DFT results

monoclinic Mn2NbO12V3 [Pm]
functional: r2SCAN+U shifted to the HSE06 gap
calculated onset above band gap: 0.19 eV
onset of direct absorption at 10 per μm: 3.15 eV
direct absorption at 589 nm: 0.00 per μm
efficiency of an ideal solar cell 0.5 μm thick by direct absorption: 14.3 %

orthorhombic Al2BiO8Sb [Cmmm]
functional: r2SCAN shifted to the HSE06 gap
calculated onset above band gap: 0.69 eV
onset of direct absorption at 10 per μm: 3.74 eV
direct absorption at 589 nm: 0.00 per μm
efficiency of an ideal solar cell 0.5 μm thick by direct absorption: 5.1 %

monoclinic Ba2O6UZr [C2/m]
functional: r2SCAN+U shifted to the HSE06 gap
calculated onset above band gap: 0.06 eV
onset of direct absorption at 10 per μm: 5.70 eV
direct absorption at 589 nm: 0.00 per μm
efficiency of an ideal solar cell 0.5 μm thick by direct absorption: 12.6 %

orthorhombic CeCuNaTe3 [Cmcm]
functional: r2SCAN+rVV10 shifted to the HSE06 gap
calculated onset above band gap: 0.28 eV
onset of direct absorption at 10 per μm: 1.67 eV
direct absorption at 589 nm: 38 per μm
efficiency of an ideal solar cell 0.5 μm thick by direct absorption: 25.2 %

Cs3RbNa2As2 [P3m1]
functional: r2SCAN+rVV10 shifted to the HSE06 gap
calculated onset above band gap: 0.31 eV
onset of direct absorption at 10 per μm: 1.87 eV
direct absorption at 589 nm: 32 per μm
efficiency of an ideal solar cell 0.5 μm thick by direct absorption: 21.9 %

PbAc2CoO6 [P21/c]
functional: r2SCAN+U shifted to the HSE06 gap
calculated onset above band gap: 0.72 eV
onset of direct absorption at 10 per μm: 3.50 eV
direct absorption at 589 nm: 0.00 per μm
efficiency of an ideal solar cell 0.5 μm thick by direct absorption: 6.8 %

triclinic Cl2PdS [P-1]
functional: r2SCAN+rVV10 shifted to the HSE06 gap
calculated onset above band gap: 0.07 eV
onset of direct absorption at 10 per μm: 2.84 eV
direct absorption at 589 nm: 0.00 per μm
efficiency of an ideal solar cell 0.5 μm thick by direct absorption: 9.8 %

monoclinic As4BaCa5 [C2/m]
functional: r2SCAN+rVV10 shifted to the HSE06 gap
calculated onset above band gap: 0.39 eV
onset of direct absorption at 10 per μm: 2.21 eV
direct absorption at 589 nm: 8.4 per μm
efficiency of an ideal solar cell 0.5 μm thick by direct absorption: 25.0 %

orthorhombic O5Sc2V [Pna21]
functional: r2SCAN+U shifted to the HSE06 gap
calculated onset above band gap: 0.15 eV
onset of direct absorption at 10 per μm: 2.81 eV
direct absorption at 589 nm: 0.00 per μm
efficiency of an ideal solar cell 0.5 μm thick by direct absorption: 10.2 %

TlCuMnS2 [I-4m2]
functional: r2SCAN shifted to the HSE06 gap
calculated onset above band gap: 0.09 eV
onset of direct absorption at 10 per μm: 2.56 eV
direct absorption at 589 nm: 0.00 per μm
efficiency of an ideal solar cell 0.5 μm thick by direct absorption: 17.8 %

orthorhombic BaCoN [Pnma]
functional: r2SCAN shifted to the HSE06 gap
calculated onset above band gap: 0.09 eV
onset of direct absorption at 10 per μm: 1.71 eV
direct absorption at 589 nm: 26 per μm
efficiency of an ideal solar cell 0.5 μm thick by direct absorption: 27.8 %

orthorhombic GaInMgS4 [Imma]
functional: r2SCAN shifted to the HSE06 gap
calculated onset above band gap: 0.22 eV
onset of direct absorption at 10 per μm: 3.56 eV
direct absorption at 589 nm: 1.4 per μm
efficiency of an ideal solar cell 0.5 μm thick by direct absorption: 20.4 %